Simulation summary

With r2SCAN+rVV10, we obtain for monoclinic W2ReTe3 (tungsten rhenium telluride) in Pm a total spin moment of 0.00 μB/formula unit.